1. SrRuFeGe2 (strontium ruthenium iron germanide) [No. 22]: BEEF-vdW density of states within about 0.4 eV of the Fermi level 0.731 states/eV per atom, spin polarisation near the Fermi level -43.36 %, largest spin moment on one atom 2.054 μB
2. K2AgSbO4 [No. 82], constrained to the K2NaSbO4 lattice: DFT-PBEsol theoretical band gap 0.7 eV
3. Ag2Ni3F8 (silver nickel fluoride) [No. 12]: r²SCAN+U rms displacement along one axis at 298 K (Ag) 0.128 Å, rms displacement along one axis at 298 K (Ni) 0.100 Å, rms displacement along one axis at 298 K (F) 0.120 Å
4. Ti5Si4 (titanium silicide) [No. 92], neutral silicon vacancy (VSi), Wyckoff position 8b (0.14, 0.79, 0.92), in the Si-rich limit: DFT-r2SCAN unrelaxed formation energy 3.52 eV, change of net moment 0.0 μB
5. BeGeAs2 [I-42d], As vacancy, in the growth that favours it most: r²SCAN with HSE06 band edges formation energy with Fermi level in mid gap 2.13 eV
6. Ta-Co-Au compound TaCo4Au [No. 216]: DFT-r2SCAN volume 13 Å³ per atom
7. IrGeP [No. 31], n-type carriers: HSE06+SOC highest power factor over relaxation time (with a coefficient of at least 100 microvolt per K, 300 K) 8.7 ×10¹⁰ W/(m K² s)
8. chalcopyrite BeSiAs2 [No. 122]: r²SCAN+SOC undoped Seebeck coefficient (a, 600 K) -38 μV/K, undoped Seebeck coefficient (a, 900 K) -35 μV/K, undoped Seebeck coefficient (c, 600 K) -113 μV/K, undoped Seebeck coefficient (c, 900 K) -30 μV/K
9. Mg2TeSe [No. 156]: r²SCAN and r²SCAN+rVV10 electronic permittivity 4.67, ionic permittivity 2.49, refractive index 2.16, birefringence 0.024, reflectance below the gap 0.135, electronic polarisability 15.5 Å³ per formula unit
10. Au-Zn-Ga compound AuZn4Ga [No. 74]: DFT-r2SCAN volume 15 Å³ per atom
11. C2H18F6N8O2Si [No. 2]: r²SCAN+rVV10 bulk over shear modulus 3.67, longitudinal sound speed 4.14 km/s, transverse sound speed 1.85 km/s, mean sound speed 2.09 km/s, Debye temperature 308 K, minimum lattice thermal conductivity 1.1 W/(m K)
12. K2Cd(TeO3)2 [No. 166]: DFT-r2SCAN electron mass (in the ab plane) 1.5 m_e, electron mass (along c) 18 m_e
13. Sc-Pt-Ag-Zn compound Sc4Pt2AgZn [No. 166]: DFT-r2SCAN bulk modulus 118 GPa
14. (01-12) silver bismuth disulfide surface [No. 166], top layer half a layer of S, then AgBi: DFT-r2SCAN theoretical gap at face 0.78 eV
15. Hf2PdSb3 (hafnium palladium antimonide) [No. 115]: DFT-r2SCAN plasma energy (a) 4.7 eV, plasma energy (c) 1.7 eV
16. Ca2Au6Ge3 (calcium gold germanide) [No. 189]: DFT-r2SCAN states at the Fermi level 0.40 per eV per atom